Al2AgY3 in P4/mmm / r²SCAN / main component V_zz of the EFG tensor at Al: -1.41 ×10²¹ V/m² / Al-site field-gradient asymmetry parameter: 0.00 / magnitude of the Al quadrupole coupling constant: 4.99 MHz / highest-frequency Al NQR line: 1.50 MHz
AuKI2Br2 in P2_1/c / r²SCAN+rVV10 / main component V_zz of the EFG tensor at K: 1.24 ×10²¹ V/m² / K-site field-gradient asymmetry parameter: 0.37 / magnitude of the K quadrupole coupling constant: 1.81 MHz / highest-frequency K NQR line: 0.927 MHz / main component V_zz of the EFG tensor at I: 81.7 ×10²¹ V/m² / I-site field-gradient asymmetry parameter: 0.09
BaCaNiZn in R3m / r²SCAN+rVV10 / main component V_zz of the EFG tensor at Zn: 6.75 ×10²¹ V/m² / Zn-site field-gradient asymmetry parameter: 0.00 / magnitude of the Zn quadrupole coupling constant: 19.9 MHz / highest-frequency Zn NQR line: 5.98 MHz
In3Ir2Ti2Hf in Amm2 / r²SCAN / main component V_zz of the EFG tensor at Ti: 5.08 ×10²¹ V/m² / Ti-site field-gradient asymmetry parameter: 0.38
Rb2Mn(SeO4)2·6H2O in P21/c / r²SCAN+U / main component V_zz of the EFG tensor at Rb: 1.83 ×10²¹ V/m² / Rb-site field-gradient asymmetry parameter: 0.62 / magnitude of the Rb quadrupole coupling constant: 5.91 MHz / highest-frequency Rb NQR line: 3.14 MHz / main component V_zz of the EFG tensor at Mn: -2.89 ×10²¹ V/m² / Mn-site field-gradient asymmetry parameter: 0.39
Mg8Cu2Au in C2/m / r²SCAN / main component V_zz of the EFG tensor at Cu: -1.05 ×10²¹ V/m² / Cu-site field-gradient asymmetry parameter: 0.87 / magnitude of the Cu quadrupole coupling constant: 5.60 MHz / highest-frequency Cu NQR line: 3.13 MHz
Ga3CoZr2 in Cm / r²SCAN / main component V_zz of the EFG tensor at Co: 5.36 ×10²¹ V/m² / Co-site field-gradient asymmetry parameter: 0.24 / magnitude of the Co quadrupole coupling constant: 54.4 MHz / highest-frequency Co NQR line: 11.6 MHz
V3SrCs2F12 in C2/m / r²SCAN+U / main component V_zz of the EFG tensor at Cs: -4.65 ×10²¹ V/m² / Cs-site field-gradient asymmetry parameter: 0.46 / magnitude of the Cs quadrupole coupling constant: 0.386 MHz / highest-frequency Cs NQR line: 0.081 MHz / main component V_zz of the EFG tensor at Sr: 7.01 ×10²¹ V/m² / Sr-site field-gradient asymmetry parameter: 0.61
URbO3F in P2_1/m / r²SCAN / main component V_zz of the EFG tensor at Rb: -4.29 ×10²¹ V/m² / Rb-site field-gradient asymmetry parameter: 0.20 / magnitude of the Rb quadrupole coupling constant: 13.9 MHz / highest-frequency Rb NQR line: 6.97 MHz / main component V_zz of the EFG tensor at U: 57.9 ×10²¹ V/m² / U-site field-gradient asymmetry parameter: 0.01
Cs2SrTe2O6 in R-3m / r²SCAN / main component V_zz of the EFG tensor at Cs: -2.75 ×10²¹ V/m² / Cs-site field-gradient asymmetry parameter: 0.00 / magnitude of the Cs quadrupole coupling constant: 0.228 MHz / highest-frequency Cs NQR line: 0.049 MHz / main component V_zz of the EFG tensor at Sr: -3.50 ×10²¹ V/m² / Sr-site field-gradient asymmetry parameter: 0.00
Ni2CoMo in I-4m2 / r²SCAN / main component V_zz of the EFG tensor at Mo: 2.90 ×10²¹ V/m² / Mo-site field-gradient asymmetry parameter: 0.00 / magnitude of the Mo quadrupole coupling constant: 1.54 MHz / highest-frequency Mo NQR line: 0.463 MHz / main component V_zz of the EFG tensor at Co: -0.49 ×10²¹ V/m² / Co-site field-gradient asymmetry parameter: 0.00
RbPtPb in C2/m / r²SCAN / main component V_zz of the EFG tensor at Rb: -5.82 ×10²¹ V/m² / Rb-site field-gradient asymmetry parameter: 0.00 / magnitude of the Rb quadrupole coupling constant: 18.8 MHz / highest-frequency Rb NQR line: 9.40 MHz / main component V_zz of the EFG tensor at Pb: 37.6 ×10²¹ V/m² / Pb-site field-gradient asymmetry parameter: 0.62
PuInAcO6 in P-31c / r²SCAN+U / main component V_zz of the EFG tensor at O: -3.76 ×10²¹ V/m² / O-site field-gradient asymmetry parameter: 0.71 / magnitude of the O quadrupole coupling constant: 2.33 MHz / highest-frequency O NQR line: 0.646 MHz
Ag2Ba in P6/mmm / r²SCAN / main component V_zz of the EFG tensor at Ba: -0.32 ×10²¹ V/m² / Ba-site field-gradient asymmetry parameter: 0.00 / magnitude of the Ba quadrupole coupling constant: 1.81 MHz / highest-frequency Ba NQR line: 0.907 MHz / main component V_zz of the EFG tensor at Ag: 8.61 ×10²¹ V/m² / Ag-site field-gradient asymmetry parameter: 0.00
Pt2TlS3 in P-3m1 / r²SCAN / main component V_zz of the EFG tensor at Tl: -19.3 ×10²¹ V/m² / Tl-site field-gradient asymmetry parameter: 0.00 / main component V_zz of the EFG tensor at S: -6.65 ×10²¹ V/m² / S-site field-gradient asymmetry parameter: 0.14 / magnitude of the S quadrupole coupling constant: 11.2 MHz / highest-frequency S NQR line: 5.60 MHz
NiV2Se6 in C2/m / r²SCAN+rVV10 / main component V_zz of the EFG tensor at Ni: -7.61 ×10²¹ V/m² / Ni-site field-gradient asymmetry parameter: 0.20 / magnitude of the Ni quadrupole coupling constant: 29.8 MHz / highest-frequency Ni NQR line: 15.0 MHz / main component V_zz of the EFG tensor at V: 2.07 ×10²¹ V/m² / V-site field-gradient asymmetry parameter: 0.46